Calculated properties

r²SCAN run on GaNi4Yb (Cmmm) finished: Ni–Ni nearest-neighbor distance = 2.42 Å, minimum Ni–Ga interatomic distance = 2.44 Å, minimum Yb–Ni interatomic distance = 2.77 Å
r²SCAN run on CsKB2H8 (R-3m) finished: minimum B–H interatomic distance = 1.22 Å, minimum K–H interatomic distance = 2.74 Å, minimum Cs–H interatomic distance = 3.09 Å